r2SCAN+rVV10 predicts that KLiPbSe<sub>2</sub> (#12) has an ionisation energy I of the free-standing layer of 4.64 eV, an electron affinity E<sub>EA</sub> of the free-standing monolayer of 2.40 eV, a monolayer thickness between outermost atomic centers of 6.05 Å, a centre-to-centre layer separation in the crystal of 7.53 Å and a min. interlayer contact length of 3.52 Å. r2SCAN+rVV10 gives PaNBr (#166) an ionisation energy I of the free-standing layer of 4.32 eV, an electron affinity E<sub>EA</sub> of the free-standing monolayer of 3.82 eV, a monolayer thickness between outermost atomic centers of 6.84 Å, a monolayer strain on release from the crystal of 0.0 %, a centre-to-centre layer separation in the crystal of 9.98 Å and a min. interlayer contact length of 3.86 Å.